When ZrRu2O7 (space group Cmmm) is calculated with r²SCAN+rVV10, the calculated VBM–CBM gap is 0.2 eV.